Computed values

When LiGaGe [P6$_{3}$mc] is calculated with r²SCAN+rVV10, the ρ$_{calc}$ is 4.90 g/cm3, the energy above the convex hull of competing phases is 5 meV/atom and the crystal binding energy relative to isolated atoms is 3.22 eV per atom. In experiments on it, the density is 4.84 g/cm³ (hexagonal, from lattice constants). When silica (SiO$_{2}$) [P1] is calculated with DFT-PBEsol, the unit-cell edge length a is 4.938 Å, the cell length b is 7.110 Å and the lattice constant c is 7.119 Å.